DFT results

- cubic SiGe(110)/cubic Si(100) stack, fit 4: r2SCAN+rVV10 with HSE06 band edges valence band offset E_v(SiGe) − E_v(Si) 0.0458 eV, conduction band offset E_c(SiGe) − E_c(Si) -0.0617 eV [measured: the interface of Si with Si0.5Ge0.5: valence band offset 360 meV, or 0.36 eV (Si0.5Ge0.5's edge is the higher, film, strained, on unstrained Si (y = 0), error 60 meV, in situ x-ray photoemission), conduction band offset 165 meV (Si0.5Ge0.5's edge is the higher, film, strain-symmetrized pseudomorphic superlattice, approximate, temperature-dependent I-V transport)]
- trigonal BiCsI6Sn (space group P312): r2SCAN+rVV10 m_h (∥ ab) 4.7 m₀, m_h* along c 4.1 m₀
- ZrMoGe (space group Pnma): r2SCAN meta-GGA (remark: without LO-TO splitting) maximum zone-center phonon frequency (no LO-TO splitting) 297 1/cm
- orthorhombic CoMgSi (space group Pnma): r2SCAN meta-GGA elastic constant C11 213 GPa, elastic constant C12 55.0 GPa, elastic constant C13 88.0 GPa, elastic constant C22 250 GPa, elastic constant C23 101 GPa, elastic constant C33 206 GPa
- triclinic C24H12Cl6 (space group P-1): DD-RSH-CAM computed VBM–CBM gap 3.1 eV
- orthorhombic CoMnSi (space group Pnma), -2% uniaxial deformation along [010]: MACE-MPA-0 (machine-learned potential) elastic strain energy 1.548 meV/atom, σ (uniaxial, tension positive) -1.937 GPa
- monoclinic Ni2Si2TiW (space group P2_1/m): DFT-LDA computed VBM–CBM gap 0.0 eV
- (0001) hexagonal Ga3Pd2Y surface (space group P6/mmm), outermost layer YPd2, subsurface 3 Ga: r2SCAN meta-GGA work function 4.1 eV
- (10-10) hexagonal Ca10Pt7Si3 surface (space group P6_3/mcm), outermost layer Ca2Pt3Si, subsurface 2 Ca: r2SCAN meta-GGA work function 3.5 eV
- C24H30O18P6Tb2 (space group P-1): HSE06 hybrid DFT (remark: 4f levels left out) computed minimum direct band gap 5.02 eV
- hexagonal BaNiO3 (barium nickel trioxide) (space group P6_3mc), +1.5% isotropic strain within the (0001) plane: PBEsol+DMFT largest lasting magnetic moment of any d shell in the paramagnetic regime 0.028 Bohr magnetons, max. instantaneous d moment 1.183 Bohr magnetons
- Pd6GeSb2 (space group P-62m): r2SCAN meta-GGA real part of the dielectric constant at a wavelength of 633 nm -4.1, imaginary part of the dielectric function at 633 nm 28